- baddeleyite-type HfO2, sulfur-silicon pair (SO–SiHf): DFT (r2SCAN) (remark: a level of S_O–Si_Hf may be missing) E_bind for (S_{O}-Si_{Hf})^{×} formed from S_{O}^{×} + Si_{Hf}^{×} (energy cost of separating the pair) 1.98 eV
- Sr2SnO8H8 in P21/c, no. 14: r2SCAN+rVV10 bulk modulus B 63 GPa
- barium copper germanide (BaCu2Ge) in P63/mmc, no. 194: DFT (r2SCAN) E_f -0.28 eV/atom
- Li4CoRuO6 in C2: r2SCAN+U magnetic moment per atom 0.00 μB/atom
- gamma-InSe in R3m, Zn substituting for Se (site 2 of 2), 1 in 14: HSE06+D3(BJ) (remark: doubtful) net spin magnetization integrated over the cell 0.250 Bohr magnetons, maximum local spin moment 0.022 Bohr magnetons
- K4Hf5O12 in P-3m1: DFT-PBEsol ε_CBM − ε for the electron polaron eigenvalue ε of the polaron equations 1.18 eV, maximum atomic displacement around the self-trapped electron 0.150 Å, √⟨r²⟩ of the electron polaron wavefunction 3.0 Å, stabilisation energy for electron self-trapping in the polaron-equation approach 0.32 eV, hole polaron eigenvalue above the VBM from the ab initio polaron equations 1.72 eV, largest single-atom displacement induced by the self-trapped hole (STH) 0.18 Å
- Ga2AlTe4 in Aem2: rVV10 average DOS within approximately ±0.4 eV of the Fermi level 0.265 states/eV per atom
- KYNb6F18 in R3: DFT (r2SCAN) 2p-projected electron count per F site in the occupied bands 5.5, barycentre of the filled part of the F 2p band referenced to the valence band edge Ev -6.62 eV
- Ba2NiTe3O12 in R-3m: r2SCAN+U energy above the convex hull 52 meV/atom, density 5.81 g/cm3, formation energy with SOC -1.707 eV/atom
- strontium copper zinc antimonide (Sr2Cu3ZnSb4) in P-4m2, no. 115: DFT (r2SCAN) absorptive part of the interband relative permittivity at 0.5 eV 20, absorptive part of the interband relative permittivity at 0.75 eV 9.3, absorptive part of the interband relative permittivity at 1 eV 6.7, absorptive part of the interband relative permittivity at 1.25 eV 6.7, absorptive part of the interband relative permittivity at 1.5 eV 6.9, absorptive part of the interband relative permittivity at 2 eV 11
- quartz-type GeO2, vacancy on the oxygen sublattice (VO): DFT (r2SCAN) (remark: at or just beyond a band edge in HSE06) (0/-) acceptor level above the valence band 4.67 eV
- lanthanum magnesium chromium nitride (LaMg2CrN4) in Pmn21, no. 31: DFT (r2SCAN) Curie point Tc 37 K, TMF 51 K, Curie–Weiss θ 51 K, total magnon bandwidth W_mag 57 meV, spin-wave stiffness coefficient 103 meV Å², exchange stiffness 0.37 pJ/m
- CoSbP in P21/c: DFT (r2SCAN) bulk modulus B 136 GPa
- PtSnS3Te in P3m1, no. 156, +1.6% strain along the [11-20] axis, no transverse cell relaxation: hybrid DFT (HSE06) theoretical energy gap 0.00 eV
- rubidium uranium oxide (Rb2UO4) in I4/mmm, no. 139, 300 K: DFT (r2SCAN) phonon thermal conductivity 3.4 W m-1 K-1, kL (no isotope scattering) 3.5 W m-1 K-1, lattice thermal conductivity κL for 100 nm grains 2.9 W m-1 K-1, thermal diffusivity due to phonons 1.8 mm²/s, isochoric heat capacity per unit volume 1.89 MJ/(m³ K), heat-capacity-weighted anharmonic phonon linewidth as a percentage of frequency 3.2
- AgZn2InS4 in I-42m, Sr on Ag's site, in the growth that favours it most: r2SCAN with HSE06 band edges formation energy (EF = Eg/2) 1.50 eV
- ZnSb2O3Cl2 in Pnma: hybrid DFT (HSE06) electronic part of the relative permittivity (εel) 3.84, optical refractive index 1.96, optical birefringence 0.052, reflectance in the transparent region below the gap 0.105, optical polarizability 17.6 Å³ per formula unit
- CdAg2SiO4 in I-42m, no. 121, in the unit cell of Ag2ZnSiO4: DFT-PBEsol lowest zone-center optical phonon frequency (negative if imaginary) -32.67 cm⁻¹
- intermetallic Ta3Mn2Rh in P4/mmm, no. 123: DFT (r2SCAN) cell volume per atom 14.7 Å3/atom
- C22H24S4 in P-1: r2SCAN+D3(BJ) E_f -0.09 eV/atom
- intermetallic Sr3Ni3Ga4 in R3m, no. 160: DFT (r2SCAN) (remark: metallic, and in good metals electrons carry most of the heat) B/G 2.05, compressional wave velocity 4.39 km s⁻¹, transverse sound velocity 2.38 km s⁻¹, average sound velocity 2.66 km s⁻¹, ΘD 286 K, minimum lattice thermal conductivity κ_min 0.66 W m-1 K-1
- Sb2AsS2 in C2/m, no. 12: r2SCAN+rVV10 C44 43.0 GPa, C55 11.9 GPa, C66 18.2 GPa, C15 -0.8 GPa, C25 -2.1 GPa, C35 -2.1 GPa
- intermetallic MnCu2Zn in Fm-3m, no. 225: DFT (r2SCAN) plasma frequency ωp 7.76 eV, rms Fermi velocity ⟨v_F²⟩^(1/2) 8.58 ×10⁵ m/s, λ × ρ0 7.80 ×10⁻¹⁶ Ω m², spin polarization of the current 49 %
- intermetallic WRh5 in P-62m, no. 189: MACE-MPA-0 (machine-learned potential) cell volume per atom 14.3 Å3/atom
- C49 ZrSi2, under uniaxial strain of -3% in the [100] direction: hybrid DFT (HSE06) theoretical energy gap 0.00 eV [experimental value: unstrained ZrSi2 (Cmcm): band gap 0 eV (metallic, no gap)]
- Li3Rh2NpSe6 in C2/m: r2SCAN shifted to the HSE06 gap n(0) 3.34, electronic part of the relative permittivity (εel) 11.2, refractive index n (λ = 589 nm) 3.31, Δn(λ → ∞) 0.484, optical anisotropy Δn (589 nm) 0.515, absorption threshold for vertical transitions at α = 1 μm⁻¹ 1.35 eV
- lanthanum silver tungsten oxide (LaAgW2O8) in P-1, no. 2: hybrid DFT (HSE06) theoretical energy gap 3.13 eV
- intermetallic Y3Fe2Ni4 in C2/m, no. 12: DFT (r2SCAN) plasma frequency ωp 2.06 eV, rms Fermi velocity ⟨v_F²⟩^(1/2) 2.09 ×10⁵ m/s, λ × ρ0 26.3 ×10⁻¹⁶ Ω m², smallest principal plasma frequency 1.57 eV, maximum plasma energy ħω_p 2.45 eV, ρλ product along the best axis 19.8 ×10⁻¹⁶ Ω m²
- niobium selenide (Nb2Se9) in P-1, no. 2, valence-band holes: HSE06 + spin-orbit coupling maximum power factor divided by relaxation time at 300 K 6.6 ×10¹⁰ W/(m K² s), maximum power factor divided by relaxation time at 600 K 9.8 ×10¹⁰ W/(m K² s), maximum power factor divided by relaxation time at 900 K 10 ×10¹⁰ W/(m K² s)
- C22H26CuF6N6O2Si in P-1: r2SCAN+rVV10 m*_DOS (electrons) 12 m_0, effective density of states in the conduction band at 300 K 1.1e+21 cm^-3, separation between the lowest conduction band and the next one of the same spin 1.12 eV, absolute energy difference between the majority- and minority-spin conduction band edges 1.10 eV, hole DOS mass mdh 14 m_0, valence band effective density of states Nv at 300 K 1.3e+21 cm^-3
- rubidium barium iridium oxide (RbBa2IrO4) in I4/mmm, no. 139: DFT (r2SCAN) CBM effective mass 6.10 m_0
- TiO2(112) (I41/amd) on top of Ta3N5(110) (Cmcm), coincidence cell 3: r2SCAN+rVV10 work of separation W_sep 1.18 J/m^2, minimum interfacial distance 1.90 Å, interface dipole barrier 0.765 eV